Computed values

RbNaSr3Ir8Si8 (I4mm) | r2SCAN+rVV10 | unit cell volume: 804.7 Å³ | number of formula units Z: 2
Sr2LaRuO6 (C2/m) | DFT (r2SCAN) | unit cell volume (20 atoms): 294.8 Å³
tin (Imma) | DFT-PBEsol | unit cell volume: 107.4 Å³ | number of atoms in the cell: 4
silicon dioxide (I4/m) | DFT (r2SCAN) | unit cell volume (Z = 8): 226.0 Å³
LaNi2GaSi (I4mm) | DFT (r2SCAN) | unit cell volume: 170.1 Å³ | number of atoms in the cell: 10
In2AlGaAs2Sb2 (Pm) | PET-MAD-S 1.6 (machine-learned potential) | unit cell volume (8 atoms): 230.2 Å³ | volume per atom: 28.77 Å³
Li2CaTa2O7 (I4/mmm) | DFT (r2SCAN) | unit cell volume: 280.3 Å³ | number of formula units Z: 2
Heusler AuCuZn2 (Fm-3m) | DFT-PBE | unit cell volume (Z = 4): 234.2 Å³
ScNb3C2P2 (P3m1) | MACE-MPA-0 (machine-learned potential) | unit cell volume (8 atoms): 111.7 Å³
LiAlI4 (Pban) | PET-OMat-S+D3(BJ) (machine-learned potential) | unit cell volume: 444.7 Å³ | number of formula units Z: 2
CaLaSi2 (Pmc21) | DFT-PBEsol | unit cell volume: 191.0 Å³ | number of atoms in the cell: 8
Sn3Ge5 (Amm2) | GFN1-xTB (tight binding) | unit cell volume (16 atoms): 420.5 Å³ | volume per atom: 26.28 Å³